DFT results

crystal; space group; theory; bulk modulus B_0 [GPa]
tetragonal Sc-Co-Pd compound Sc5Co4Pd; P4/mmm; r2SCAN meta-GGA; 103